Calculated properties

NbCu3Se2S2 (Cmm2, No. 35), V_Cu center, site 2a at 0 0 0, in the growth that favours it most | r²SCAN with HSE06 band edges | defect formation energy with EF halfway between the VBM and CBM 0.15 eV
LiAuF4 (C2/c), Au on Li's site, in the growth that favours it most | r²SCAN with HSE06 band edges (remark: further charges may be stable) | defect formation energy with EF halfway between the VBM and CBM 1.27 eV
scheelite-type LaAsO4, H_i center, in the growth that favours it most | r²SCAN with HSE06 band edges | defect formation energy with EF halfway between the VBM and CBM 1.10 eV
zinc-blende BP (F-43m), P on B's site, in the growth that favours it most | r²SCAN with HSE06 band edges (remark: further charges may be stable) | defect formation energy with EF halfway between the VBM and CBM 2.44 eV
Sr3AlAs3 (Cmce), Li on Sr's site, site 8f at 0 0.17 0.15, in the growth that favours it most | r²SCAN+rVV10 with HSE06 band edges (remark: further charges may be stable) | defect formation energy with EF halfway between the VBM and CBM 0.88 eV
CuNa2H3 (Cmce, No. 64), Sm_Na center, site 8f at 0 0.05 0.15, in equilibrium with the phases into which the crystal would decompose | r²SCAN with HSE06 band edges | defect formation energy with EF halfway between the VBM and CBM 2.17 eV
orthorhombic PdS2, V_S center, in the growth that favours it most | r²SCAN+rVV10 with HSE06 band edges (remark: further charges may be stable) | defect formation energy with EF halfway between the VBM and CBM 2.67 eV
cubic ZrOS, V_S center, in the growth that favours it most | r²SCAN with HSE06 band edges (remark: further charges may be stable) | defect formation energy with EF halfway between the VBM and CBM 0.97 eV
ordered inverse spinel TiZn2O4, H_i center, in the growth that favours it most | r²SCAN with HSE06 band edges | defect formation energy with EF halfway between the VBM and CBM 0.46 eV
MgBaTe2 (Pnma, No. 62), Mg_i center, in the growth that favours it most | r²SCAN+rVV10 with HSE06 band edges (remark: further charges may be stable) | defect formation energy with EF halfway between the VBM and CBM 0.58 eV
Ba2ZnBi2 (Ibam), C on Bi's site, in the growth that favours it most | r²SCAN+rVV10 with HSE06 band edges (remark: further charges may be stable) | defect formation energy with EF halfway between the VBM and CBM 3.77 eV
CdCN2 (R-3m), interstitial Cd, in equilibrium with the phases into which the crystal would decompose | r²SCAN with HSE06 band edges (remark: further charges may be stable) | defect formation energy with EF halfway between the VBM and CBM 3.12 eV
Cd2HgSe2S (Cmc21, No. 36), La_Hg center, in the growth that favours it most | r²SCAN+rVV10 with HSE06 band edges | defect formation energy with EF halfway between the VBM and CBM 0.88 eV
Ca2SrP2 (P-3m1, No. 164), S_P center, in the growth that favours it most | r²SCAN+rVV10 with HSE06 band edges | defect formation energy with EF halfway between the VBM and CBM -0.08 eV
tetragonal MgF2, Sc_Mg center, in the growth that favours it most | r²SCAN with HSE06 band edges | defect formation energy with EF halfway between the VBM and CBM -1.82 eV
wurtzite ZnO (P63mc), O vacancy, in the growth that favours it most | r²SCAN with HSE06 band edges (remark: further charges may be stable) | defect formation energy with EF halfway between the VBM and CBM 0.30 eV